Computed values

compound	symmetry	functional	remark	bulk modulus divided by modulus of rigidity	compressional wave velocity [km/s]	speed of sound (transverse waves) [km/s]	mean sound speed [km/s]	TD [K]	minimum lattice thermal conductivity [W/mK]
Rb3Mn2Br7	I4/mmm	r²SCAN+U+rVV10	-	2.38	3.07	1.59	1.78	167	0.34
La3Bi2Sb	Immm	r²SCAN+rVV10	metallic, and in good metals electrons carry most of the heat	1.72	3.61	2.07	2.30	208	0.40
K2C6O4Br2·2H2O	P21/c	r²SCAN+rVV10	-	2.03	3.88	2.12	2.36	300	0.82
Tb2Al	Pnma	r²SCAN	metallic, and in good metals electrons carry most of the heat	1.89	3.65	2.03	2.26	226	0.48
PdIrF6	R-3	r²SCAN	-	1.92	3.17	1.76	1.96	247	0.67
SrF3	P21/m	r²SCAN	-	3.12	4.70	2.23	2.51	310	0.88
C11H6AgNO4	P-1	r²SCAN+rVV10	-	2.61	3.72	1.87	2.10	292	0.91
Ba2PdGe6	P-3m1	r²SCAN	metallic, and in good metals electrons carry most of the heat	1.69	3.31	1.90	2.11	217	0.47
Al3AsTe3	Cm	r²SCAN+rVV10	-	1.65	4.21	2.44	2.71	263	0.54
La5Te5S2	C2/m	r²SCAN+rVV10	metallic, and in good metals electrons carry most of the heat	2.33	3.87	2.02	2.26	209	0.43
BaVAsO6	P312	r²SCAN	-	2.54	5.93	3.01	3.38	420	1.2
La3NiSn7	Amm2	r²SCAN	metallic, and in good metals electrons carry most of the heat	1.80	3.87	2.19	2.43	242	0.51